When LuRhO3 (Pnma) (temperature: 300) is calculated with Boltzmann equation in r²SCAN, the average phonon broadening relative to mode frequency at 300 K from the BTE with the r2SCAN functional is 14.3 %.